First-principles data

Formula & Symmetry & Method & States at the Fermi level [per eV per atom] \\
\hline
RbCaMn₂Br₈ & P3̄, #147 & r²SCAN+U+rVV10 & 0.80 \\
AuSn₄Se₂S & P2/m, #10 & r²SCAN+rVV10 & 0.30 \\
V₂IrSi & Immm, #71 & r²SCAN & 0.54 \\
Ba6Au5 & Immm & r²SCAN & 0.84 \\
Sr₂Zn₂In & C2/c, #15 & r²SCAN & 0.43 \\
MgMo₂Ir₃ & P4/mmm, #123 & r²SCAN & 0.59 \\
Ba₆Ge₂Br₃Cl & C2/m, #12 & r²SCAN+rVV10 & 0.15 \\
Fe₂Co₃Pt₄ & C2/m, #12 & r²SCAN & 0.56 \\
La₃InAl₂ & P3̄m1, #164 & r²SCAN & 0.30 \\
Sc₁₂Co₆Sb & Im3̄, #204 & r²SCAN & 0.50 \\
CrNi₃P₄ & Pm, #6 & r²SCAN & 0.35 \\
Sr₂Ag₃In₄Al & P4̄m2, #115 & r²SCAN & 0.42 \\
V₃RhAu & I4mm, #107 & r²SCAN & 0.83 \\
Zr₄CO & P2/m, #10 & r²SCAN & 0.70 \\
SrZn₃ & Pmmn, #59 & r²SCAN & 0.40 \\
Zr8Pd3Ag & P4/mmm & r²SCAN & 0.56 \\